First-principles data

cubic TaFe3 [Fm-3m]; PBE; volume of the conventional unit cell (Z = 4) 204.8 Å³
monoclinic PtZrTaNbS8 [P2/m]; PBE+D3(BJ); volume of the conventional unit cell (12 atoms) 233.0 Å³
Rb2LuScS4 [P2/m]; MACE-MPA-0 (machine-learned potential); volume of the conventional unit cell (Z = 1) 205.0 Å³; volume per atom 25.62 Å³
monoclinic Pb4Ge7C5 [Pm]; PET-OMat-S (machine-learned potential); volume of the conventional unit cell (16 atoms) 325.3 Å³
ZnSnN2 [Pca21]; PBE; volume of the conventional unit cell 225.1 Å³; number of formula units Z 4; volume per atom 14.07 Å³
trigonal Na2UP2 [P-3m1]; r²SCAN; volume of the conventional unit cell 116.8 Å³; number of atoms in the cell 5; volume per atom 23.36 Å³
Ta2RuNiSn2 [I-42d]; MACE-MPA-0 (machine-learned potential); volume of the conventional unit cell 451.0 Å³; number of atoms in the cell 24
NaTl-type LiZn; r²SCAN; volume of the conventional unit cell 226.5 Å³; number of atoms in the cell 16
rhombohedral CsHSe [R3m]; PBEsol; volume of the conventional unit cell (hexagonal axes) 290.3 Å³; number of atoms in the cell 9
Na2Al2SSe3 [C2]; PET-OMAD-S (machine-learned potential); volume of the conventional unit cell (16 atoms) 398.1 Å³; volume per atom 24.88 Å³
rhombohedral KBiCl6 [R-3m]; HSE06; volume of the conventional unit cell (hexagonal axes) 842.1 Å³; number of atoms in the cell 24; volume per atom 35.09 Å³
tetragonal Cd2Hg2ZnS5 [I-4m2]; WC; volume of the conventional unit cell 484.1 Å³; number of formula units Z 2
orthorhombic ScB2N3 [Amm2]; r²SCAN; volume of the conventional unit cell 250.8 Å³; number of atoms in the cell 24; volume per atom 10.45 Å³
antifluorite Li2Se; MS2; volume of the conventional unit cell (Z = 4) 212.3 Å³
Cm5Ru2O12 [C2/m]; r²SCAN; volume of the conventional unit cell 536.2 Å³; number of atoms in the cell 38
trigonal RbPtO6I [P-31c]; PBEsol; volume of the conventional unit cell (18 atoms) 297.5 Å³
monoclinic Sr2CaAu3Si6 [C2/m]; LDA; volume of the conventional unit cell 488.0 Å³; number of formula units Z 2
tetragonal Nb3As2 [P4/m]; SevenNet-l3i5 (machine-learned potential); volume of the conventional unit cell 354.8 Å³; number of formula units Z 4
tetragonal CsNaHgS2 [I-4m2]; r²SCAN; volume of the conventional unit cell (10 atoms) 280.9 Å³
orthorhombic Pb2Zn2SeTe3 [Pmmm]; MACE-MPA-0 (machine-learned potential); volume of the conventional unit cell 232.3 Å³; number of formula units Z 1
monoclinic Pd3Au2AgSn6 [C2/m]; r²SCAN; volume of the conventional unit cell (Z = 2) 512.6 Å³
monoclinic ScNb2O6 [P2_1/c]; r²SCAN; volume of the conventional unit cell 429.5 Å³; number of atoms in the cell 36
orthorhombic Cd3SSe2 [Immm]; r²SCAN; volume of the conventional unit cell 265.6 Å³; number of formula units Z 2
tetragonal Sc2Ni2In [I4_1/amd]; r²SCAN; volume of the conventional unit cell 348.0 Å³; number of atoms in the cell 20
pyrite-type MgSe2; r²SCAN; volume of the conventional unit cell (12 atoms) 270.0 Å³
monoclinic LaSeO3Cl [P2_1/m]; LDA; volume of the conventional unit cell (12 atoms) 266.7 Å³
monoclinic Zr2Mo3Ge4 [P2_1/c]; r²SCAN; volume of the conventional unit cell 299.0 Å³; number of formula units Z 2
monoclinic ZnCd2Hg3S3Te3 [Cm]; PET-OMat-S+D3(BJ) (machine-learned potential); volume of the conventional unit cell 697.7 Å³; number of atoms in the cell 24
tetragonal LiLa2AuO2S2 [P-4m2]; SevenNet-0 (machine-learned potential); volume of the conventional unit cell 146.8 Å³; number of formula units Z 1
triclinic Hg5Ga2Ge2Se11 [P1]; r²SCAN; volume of the conventional unit cell 559.8 Å³; number of formula units Z 1
Zr3Ti6CN2 [C2/m]; PET-MAD-S 1.6 (machine-learned potential); volume of the conventional unit cell 367.1 Å³; number of formula units Z 2
monoclinic Cd3N2 [C2/m]; r2SCAN+D4; volume of the conventional unit cell (Z = 6) 448.7 Å³